r2SCAN+U gives delafossite cuprous ferrite (#166) an energy above hull of 12 meV/atom and a density of 5.50 g/cm³. Experimentally, it has a density of 5.52 g/cm³ (delafossite, calculated from cell of artificial material, X-ray density).
r2SCAN+rVV10 predicts that C17H17BrO3 (P-1) has an energy above hull of 198 meV/atom, a cohesive energy of 4.93 eV/atom and a density of 1.65 g/cm³.
r2SCAN+U+rVV10 predicts that CsCoScCl₆ (#5) has an energy above hull of 45 meV/atom and a density of 2.71 g/cm³.
DFT (r2SCAN) predicts that Y8CoZn2 (Cm) has an energy above hull of 112 meV/atom, a cohesive energy of 3.75 eV/atom and a density of 4.96 g/cm³.
DFT (r2SCAN) predicts that Mg₂NbN₃ (#36) has an energy above hull of 44 meV/atom, a cohesive energy of 5.23 eV/atom and a density of 3.86 g/cm³.
r2SCAN+U gives Rb₂HgNiF₆ (#225) an energy above hull of 0.0 meV/atom, a density of 5.71 g/cm³ and a formation energy with spin-orbit coupling of -2.416 eV/atom.
r2SCAN+U predicts that K₃PuNb₂O₉ (#164) has an energy above hull of 31 meV/atom and a density of 5.61 g/cm³.
DFT (r2SCAN) predicts that Ra2GdSbO6 (Fm-3m) has an energy above hull of 0.0 meV/atom, a cohesive energy of 5.50 eV/atom, a density of 8.70 g/cm³ and a formation energy with spin-orbit coupling of -2.835 eV/atom.